Computed values

1. Sn₅Si₃ [P4̄3m, #215]: optB86b-vdW formation energy 0.15 eV per atom
2. Na₂Al₂TeS₃ [Fmm2, #42]: r2SCAN formation energy -1.21 eV per atom
3. LaCuAu₄Al₂ [R3̄m, #166]: r2SCAN formation energy -0.54 eV per atom
4. Y6Ge2Te3Se [C2/m]: r²SCAN+rVV10 formation energy -1.60 eV per atom